We ran r²SCAN+rVV10 on orthorhombic GaSrP (space group Pnma) and found that its conventional cell volume is 287.4 Å³ and its number of formula units Z is 4.